Simulation summary

crystal	space group	case	method	result
monoclinic ordered In0.5Ga0.5Br2	P2/c, monoclinic	(010) surface, top layer 2 Br, then In	r2SCAN+rVV10	theoretical band gap at the surface 2.95 eV
trigonal magnesium gallium tin oxide (MgGa2SnO6)	P-3m1, trigonal	-	HSE06+D3	absorption edge at α = 10 μm⁻¹ 5.737 eV; reflectivity at 589 nm 8.353 %; refractive index n (λ = 589 nm) 1.813; extinction coefficient k at 589 nm 0.004; refractive index n (λ = 193 nm) 1.995; extinction coefficient k at 193 nm 0.291
trigonal Al2Ba2O9SnSr	P-3m1, trigonal	-	PET-OMat-S (machine-learned potential)	atomic volume 13 Å3/atom
Ruddlesden-Popper Fe2O7Sr3	-	C_O (site 1 of 3), 1 out of 28	r²SCAN	cell length a 3.859 Å; lattice constant c 19.95 Å; average distance from the impurity site to the 2 nearest atoms 1.883 Å; relative variation of the volume per atom 0.682 %